DFT results

DFT-r2SCAN gives Al₇As₃Sb₄ [R3m] a conventional cell volume (hexagonal axes) of 1118 Å³ and a number of formula units Z of 3.
DFT-r2SCAN gives yttrium scandium oxide (Y₇ScO₁₂) [I2₁2₁2₁] a unit cell volume of 1162 Å³ and a number of formula units Z of 4.
r2SCAN+rVV10 predicts that ZrV₂S₄Se₂ [P3̄m1] has a unit-cell volume (9 atoms) of 184.1 Å³.
DFT-r2SCAN gives CaY2Pt2 [P4/mbm] a cell volume V of 238.7 Å³ and a number of formula units Z of 2.